Calculated properties

formula, symmetry, functional, remark, result
lithium strontium plutonium bromide Li₂SrPuBr₈, "P1̄, No. 2", r²SCAN+U, -, unit cell volume (12 atoms) 403.8 Å³; volume per atom 33.65 Å³
Th₂BaSeS₄, "I4/mcm, No. 140", HSE06+D3, -, cell volume 794.9 Å³; number of atoms in the cell 32
silver chloride AgCl₃, "R3̄m, No. 166", vdW-DF-cx, doubtful: it relaxed to a cell whose proportions differ from the given one's by over 8%, unit cell volume (hexagonal axes) 294.4 Å³; number of formula units Z 3
Co₃CuSi₄O₁₀Cl₃, "Cm, No. 8", r²SCAN+U+rVV10, -, unit cell volume (Z = 2) 562.4 Å³; volume per atom 13.39 Å³
Zr-Ta compound Zr₂Ta, "P3m1, No. 156", r²SCAN+rVV10, -, unit cell volume 253.0 Å³; number of formula units Z 4
hafnium rhodium boride Hf₄Rh₃B₃, "Pm3̄m, No. 221", r²SCAN, -, cell volume V (20 atoms) 295.8 Å³
Zr-Ag-Zn compound Zr₃AgZn₂, "P4mm, No. 99", vdW-DF2, -, unit cell volume 125.2 Å³; number of atoms in the cell 6; volume per atom 20.87 Å³
In₂Ti₄CN, "P3̄m1, No. 164", r²SCAN, -, conventional cell volume 117.4 Å³; number of atoms in the cell 8
Rb4HCl2Br, P2/m, rev-vdW-DF2, -, unit cell volume (Z = 1) 289.4 Å³
Sr₄STe₂Se, "Cmmm, No. 65", HSE06, -, unit-cell volume 536.8 Å³; number of formula units Z 2
tin tungsten oxide SnWO₅, "Cc, No. 9", r²SCAN, -, unit cell volume (28 atoms) 337.1 Å³
CuFeF4, C2/m, r²SCAN, -, unit cell volume (Z = 2) 141.2 Å³; volume per atom 11.77 Å³
magnesium zinc silicide Mg₃Zn₄Si₂, "P6̄2m, No. 189", GGA-PBEsol, -, conventional cell volume (9 atoms) 148.3 Å³
magnesium vanadium boride MgV₂B₆, "P6₃/mmc, No. 194", GGA-PBEsol, -, unit-cell volume (Z = 2) 144.7 Å³
lithium zinc indium oxide LiZn₂InO₄, "I4̄2m, No. 121", GGA-PBEsol, -, unit-cell volume 196.6 Å³; number of atoms in the cell 16
lead zirconium titanium oxide Pb₃ZrTi₂O₉, "P4/mmm, No. 123", r²SCAN, -, unit cell volume (15 atoms) 195.1 Å³
Ag-Ga compound Ag₄Ga₃, "Cm, No. 8", HSE06, -, unit cell volume 245.1 Å³; number of atoms in the cell 14
InGaB2N4, I-42m, r²SCAN, -, volume of the unit cell (16 atoms) 147.6 Å³
Ti-Cu-Ag-Al compound Ti₄CuAgAl₆, "C2/m, No. 12", r²SCAN, -, unit-cell volume 373.3 Å³; number of atoms in the cell 24; volume per atom 15.55 Å³
Gd2VZnAs2O2, P-4m2, r²SCAN, -, cell volume 140.8 Å³; number of atoms in the cell 8
erbium nickel iodide Er₆NiI₁₀, "P1̄, No. 2", r²SCAN+rVV10, -, unit cell volume 601.5 Å³; number of formula units Z 1
neptunium palladium antimonide NpPd₂Sb, "Fm3̄m, No. 225", r²SCAN+rVV10, -, cell volume V (Z = 4) 318.7 Å³
TeO3, R-3c, r²SCAN, -, volume of the unit cell (hexagonal axes) 277.0 Å³; number of formula units Z 6
TiCuSb, P63/mmc, MACE-MPA-0 (machine-learned potential), -, unit cell volume (Z = 2) 100.5 Å³; volume per atom 16.75 Å³